Simulation summary

crystal	space group	functional	remark	highest magnetic moment on any atom [μB]	magnetisation μ0M [T]	absolute DOS spin polarization at EF [%]	energy of the lowest non-ferromagnetic order relative to the ferromagnetic state [meV per magnetic atom]
NiPdCu2	P4/mmm	r2SCAN meta-GGA	-	0.64	0.00	0.0	-10.7
Mn9Al	C2221, No. 20	r2SCAN meta-GGA	the magnetic order is undecided	3.76	0.33	25	-281